DFT results

Task: estimate the DFT (r2SCAN) result for YZr₃F₁₅ in P1̄.
Answer: hull distance 0.0 meV per atom, E_coh 5.95 eV/atom and density ρ 4.29 g cm⁻³